lead hafnium oxide (Amm2) by PBEsol → cell volume 141.8 Å³, number of atoms in the cell 10
germanium(II) telluride (P63/mmc) by optB88-vdW → conventional cell volume (Z = 2) 116.1 Å³
Ba4KNb3S12 (P1) by r2SCAN → conventional cell volume 1271 Å³, number of formula units Z 2, volume per atom 31.78 Å³
CdHg3MgSe5 (Imm2) by r2SCAN → volume of the conventional unit cell 575.7 Å³, number of formula units Z 2
SrRu2Si (Cmcm) by r2SCAN → cell volume 328.3 Å³, number of atoms in the cell 16
PdSn3Y4 (Pmm2) by r2SCAN → unit cell volume (8 atoms) 212.0 Å³, volume per atom 26.50 Å³
Mg2PtSi (P63/mmc) by PBE → volume of the conventional unit cell 142.4 Å³, number of atoms in the cell 8, volume per atom 17.80 Å³
orthorhombic plumbous bromide by HSEsol → unit cell volume (12 atoms) 361.1 Å³
Sc3Co6P5 (Pmmn) by r2SCAN → unit cell volume (28 atoms) 358.1 Å³
Ti3Mo2C3N2 (P63/mmc) by r2SCAN → volume of the unit cell (20 atoms) 197.8 Å³
caesium calcium chloride (Cmcm) by PBE → unit-cell volume (Z = 4) 650.0 Å³
Zr8SnSi3Ge4 (Cm) by PBEsol → unit cell volume 588.9 Å³, number of formula units Z 2
Ge6Ru7U4 (Im-3m) by r2SCAN → cell volume 579.7 Å³, number of formula units Z 2
AuGaTeS (Pna21) by r2SCAN → unit cell volume (Z = 4) 413.1 Å³, volume per atom 25.82 Å³
Al7PSb6 (I-4m2) by PBEsol → cell volume 777.3 Å³, number of atoms in the cell 28
Fe8GaTa3 (P3m1) by r2SCAN → volume of the conventional unit cell (Z = 1) 158.4 Å³